First-principles data

| Crystal | Symmetry | Theory | Result |
|---|---|---|---|
| intermetallic Ba3Au5 | Cmcm, No. 63 | DFT (r2SCAN) | hull distance 0.0 meV/atom; cohesion energy 3.71 eV atom⁻¹; N(EF) 0.38 per eV per atom; γ_band 7.12 mJ/(mol K²); mass per unit volume 9.66 g/cm³; formation energy per atom including spin-orbit coupling -0.794 eV atom⁻¹ |
| intermetallic La2Pt4Zn3Al | P-4m2, No. 115 | DFT (r2SCAN) | hull distance 30 meV/atom; cohesion energy 4.81 eV atom⁻¹; N(EF) 0.46 per eV per atom; γ_band 10.9 mJ/(mol K²); mass per unit volume 11.06 g/cm³; formation energy per atom including spin-orbit coupling -0.926 eV atom⁻¹ |
| Ag3ZrCl8 | C222 | r2SCAN+rVV10 | hull distance 34 meV/atom; cohesion energy 3.42 eV atom⁻¹; N(EF) 0.36 per eV per atom; γ_band 10.2 mJ/(mol K²); mass per unit volume 3.89 g/cm³ |
| intermetallic NiAu3Bi8 | R-3, No. 148 | r2SCAN+rVV10 | hull distance 9 meV/atom; cohesion energy 3.05 eV atom⁻¹; N(EF) 0.53 per eV per atom; γ_band 14.9 mJ/(mol K²); mass per unit volume 12.14 g/cm³; formation energy per atom including spin-orbit coupling 0.032 eV atom⁻¹ |
| barium strontium zinc germanide (Ba2SrZn2Ge2) | R-3m, No. 166 | r2SCAN+rVV10 | hull distance 61 meV/atom; cohesion energy 3.08 eV atom⁻¹; N(EF) 0.41 per eV per atom; γ_band 6.72 mJ/(mol K²); mass per unit volume 4.80 g/cm³ |
| intermetallic Sr3Ga4Al7 | C2/m, No. 12 | DFT (r2SCAN) | hull distance 86 meV/atom; cohesion energy 3.30 eV atom⁻¹; N(EF) 0.28 per eV per atom; γ_band 9.4 mJ/(mol K²); mass per unit volume 4.11 g/cm³ |
| CaRh2In5 | Immm | DFT (r2SCAN) | hull distance 78 meV/atom; cohesion energy 3.57 eV atom⁻¹; N(EF) 0.40 per eV per atom; γ_band 7.52 mJ/(mol K²); mass per unit volume 7.56 g/cm³ |
| Mg2Pd9Te | P4/mmm | DFT (r2SCAN) | hull distance 53 meV/atom; cohesion energy 3.93 eV atom⁻¹; N(EF) 0.84 per eV per atom; γ_band 23.6 mJ/(mol K²); mass per unit volume 10.02 g/cm³; formation energy per atom including spin-orbit coupling -0.375 eV atom⁻¹ |
| lanthanum palladium telluride (La6PdTe5) | C2/m, No. 12 | r2SCAN+rVV10 | hull distance 20 meV/atom; cohesion energy 5.18 eV atom⁻¹; N(EF) 0.52 per eV per atom; γ_band 14.5 mJ/(mol K²); mass per unit volume 6.63 g/cm³; formation energy per atom including spin-orbit coupling -1.647 eV atom⁻¹ |
| intermetallic Sc5Ni4Zn | P4/mmm, No. 123 | DFT (r2SCAN) | hull distance 5 meV/atom; cohesion energy 4.47 eV atom⁻¹; N(EF) 0.73 per eV per atom; γ_band 17.2 mJ/(mol K²); mass per unit volume 5.40 g/cm³ |
| K2TlCeS4 | P2/m | r2SCAN+rVV10 | hull distance 56 meV/atom; cohesion energy 4.03 eV atom⁻¹; N(EF) 0.75 per eV per atom; γ_band 14.08 mJ/(mol K²); mass per unit volume 4.30 g/cm³; formation energy per atom including spin-orbit coupling -1.414 eV atom⁻¹ |
| La3Mg3Co2 | C2/m | DFT (r2SCAN) | hull distance 100 meV/atom; cohesion energy 3.31 eV atom⁻¹; N(EF) 0.68 per eV per atom; γ_band 12.88 mJ/(mol K²); mass per unit volume 4.95 g/cm³ |